{"compound": "Al11InP2Sb10", "space_group": "#38", "method": "MACE-MPA-0+D3(BJ) (machine-learned potential)", "unit cell volume [Å³]": 1326, "number of formula units Z": 2, "volume per atom [Å³]": 27.63}
{"compound": "Co4NiRu5", "space_group": "#83", "method": "MACE-MPA-0 (machine-learned potential)", "cell volume (10 atoms) [Å³]": 124.2, "volume per atom [Å³]": 12.42}
{"compound": "Sr2CaMoN4", "space_group": "Pmn21", "method": "r2SCAN", "unit cell volume [Å³]": 294.6, "number of formula units Z": 2}
{"compound": "BC3Cr8", "space_group": "#5", "method": "PET-OMat-S (machine-learned potential)", "unit cell volume (24 atoms) [Å³]": 216.6, "volume per atom [Å³]": 9.023}
{"compound": "ordered Sn0.75Ge0.25Se", "space_group": "#221", "method": "r2SCAN+rVV10", "unit cell volume (8 atoms) [Å³]": 204.5}
{"compound": "K2TeBr4I2", "space_group": "I4/mmm", "method": "LDA", "cell volume V (Z = 2) [Å³]": 617.7}
{"compound": "B2Fe2O5", "space_group": "#2", "method": "r2SCANh", "cell volume (18 atoms) [Å³]": 179.5, "volume per atom [Å³]": 9.970}
{"compound": "BaMnSb2", "space_group": "I4/mmm", "method": "PBE", "unit cell volume (16 atoms) [Å³]": 491.7}
{"compound": "CuRh3", "space_group": "#123", "method": "PET-OMat-S (machine-learned potential)", "conventional cell volume [Å³]": 54.31, "number of formula units Z": 1}
{"compound": "O8SnZr3", "space_group": "#148", "method": "PET-OMat-S (machine-learned potential)", "conventional cell volume (hexagonal axes, 36 atoms) [Å³]": 425.6}
{"compound": "Be3MgS3Se", "space_group": "#156", "method": "SevenNet-0+D3(BJ) (machine-learned potential)", "cell volume V (8 atoms) [Å³]": 131.7}
{"compound": "AlInPSb", "space_group": "#160", "method": "r2SCAN", "volume of the unit cell (hexagonal axes, 12 atoms) [Å³]": 329.8, "volume per atom [Å³]": 27.49}
{"compound": "AlInN4Sc2", "space_group": "#166", "method": "PET-OMAD-S (machine-learned potential)", "unit-cell volume (hexagonal axes, 24 atoms) [Å³]": 259.0, "volume per atom [Å³]": 10.79}
{"compound": "C4HfSi3", "space_group": "#156", "method": "SevenNet-0 (machine-learned potential)", "unit cell volume [Å³]": 93.49, "number of atoms in the cell": 8, "volume per atom [Å³]": 11.69}
{"compound": "Pb2ZrO6", "space_group": "P-3m1", "method": "r2SCAN", "unit cell volume [Å³]": 109.2, "number of formula units Z": 1}
{"compound": "Cd4S3SnTe2", "space_group": "#107", "method": "r2SCAN", "conventional cell volume [Å³]": 493.7, "number of atoms in the cell": 20}